Compound, Space group, Case, Method, Remark, Result
MgAgSb (magnesium silver antimonide), "F-43m, no. 216", electrons, r2SCAN+SOC, "The undoped crystal's own electrons and holes change the coefficient by 10 μV/K or more up to 10²¹ per cm³ at 300 K, up to 10²¹ at 600 K and up to 10²¹ at 900 K, and the second set's often at heavier doping and lower temperature too. Those values hang on the overlap, and on giving electrons and holes the same relaxation time. r2SCAN can close a real gap. HSE06 gives these bands no gap", "S (300 K, doping 1e+18 cm⁻³) 0 μV K⁻¹; S (300 K, doping 1e+19 cm⁻³) 0 μV K⁻¹; S (300 K, doping 1e+20 cm⁻³) -1 μV K⁻¹; S (300 K, doping 1e+21 cm⁻³) -8 μV K⁻¹"
calcium gadolinium bismuth oxide Ca2GdBiO6, "R3, no. 146", -, r²SCAN, -, Gd-projected spin moment magnitude from a calculation with spin-orbit coupling 6.80 Bohr magnetons; total spin magnetic moment with spin-orbit coupling 6.97 μB per formula unit